With r²SCAN, we obtain for PtPdLa2 (R-3m, no. 166) an absorption of a small sphere in water (400 to 700 nm) of 21 μm²/μm³ and an absorption of a small sphere in water (700 to 1350 nm) of 3.8 μm²/μm³.
Calculations on cubic CaRbF3 with r²SCAN+D4 yield a bulk modulus of 56 GPa. In the lab, CaRbF3 (Pm-3m) shows a bulk modulus of 50.33 GPa (cubic perovskite, 298 K, adiabatic, from single-crystal elastic constants, ultrasonic pulse).
With r²SCAN+rVV10, we obtain for TlNaCs2Br6 (Fm-3m, no. 225) a mean Bader charge (Cs) of 0.87 e, a mean Bader charge (Na) of 0.87 e, a mean Bader charge (Tl) of 1.19 e and a mean Bader charge (Br) of -0.63 e.
Calculations on a V_F center in NaYPO4F (C2/m, no. 12) with DD-RSH-CAM (remark: further charges may be stable) yield a transition level above valence band (+1/0) of 7.57 eV, a transition level below conduction band (+1/0) of 2.41 eV, a transition level above valence band (0/-1) of 8.33 eV and a transition level below conduction band (0/-1) of 1.64 eV.
Calculations on NaLiGa2Ge2Se8 (P-4) with HSE yield a calculated least direct gap of 2.96 eV and a calculated band gap with spin-orbit coupling of 2.87 eV.
With GW (G₀W₀@r²SCAN), we obtain for SnAl2O5 (Pnnm, no. 58) a calculated band gap of 5.56 eV.
Calculations on electrons in MgCu2SiSe3S (Cm, no. 8) with HSE06 + SOC yield a highest power factor over relaxation time (with a coefficient of at least 100 microvolt per K, 300 K) of 1.8 ×10¹⁰ W/(m K² s) and a highest power factor over relaxation time (with a coefficient of at least 100 microvolt per K, 600 K) of 4.8 ×10¹⁰ W/(m K² s).
Calculations on BiScB2O6 (R-3, no. 148) with AFQMC on the volume (with the RPA's size correction) yield a bulk modulus by AFQMC of 144.8 GPa, a volume by AFQMC of 11.30 Å³ per atom and a correction by AFQMC to the volume of -1.0 %.
Calculations on Ba vacancy in BaSi2O5 (C2/c) (site 8f at 0.16 0.45 0.44, in the growth that favours it most) with r²SCAN with HSE06 band edges (remark: further charges may be stable) yield a formation energy with Fermi level at valence band top (charge -1) of 5.71 eV and a formation energy with Fermi level at valence band top (charge -2) of 8.20 eV.
With vdW-DF2, we obtain for Sc2S2Te (R3m, no. 160) a formation energy of -1.76 eV per atom.
With r²SCAN+rVV10, we obtain for K6GeBr8 (R-3, no. 148) a field gradient Vzz (K) of -0.65 ×10²¹ V/m², a field gradient's asymmetry (K) of 0.82, a quadrupole coupling size (K) of 0.952 MHz, a highest NQR line (K) of 0.527 MHz, a field gradient Vzz (Ge) of 0.20 ×10²¹ V/m² and a field gradient's asymmetry (Ge) of 0.00.
Calculations on Hg6Ag2Sr (Immm, no. 71) (on the lattice of SrMg2Hg6) with r²SCAN yield a density of states within about 0.2 eV of the Fermi level of 0.354 states/eV per atom.
With r²SCAN, we obtain for AlCoTa (Imma, no. 74) a volume of 13.7 Å³ per atom.
With HSE06 + SOC, we obtain for holes in CuLaOSe (P4/nmm, no. 129) a highest power factor over relaxation time (with a coefficient of at least 100 microvolt per K, 300 K) of 6.2 ×10¹⁰ W/(m K² s).
With GGA-PBEsol, we obtain for PtTa (Cmcm, no. 63) (+3% biaxial strain in the (010) plane) a volume of 16.9 Å³ per atom.
With r²SCAN+rVV10, we obtain for K2SiF6 (110) on a TiCoSb (110) substrate a work of separation of 0.437 J/m², a shortest distance across of 2.20 Å and an interface dipole of -2.42 eV.